Calculated properties

Formula, Symmetry, Functional, Result
CuK2Na2PdS4, No. 8, DFT (PBEsol), unit cell volume (Z = 2) 435.0 Å³; volume per atom 21.75 Å³
cubic cesium cadmium chloride, -, DFT (PBEsol), unit cell volume (Z = 1) 141.3 Å³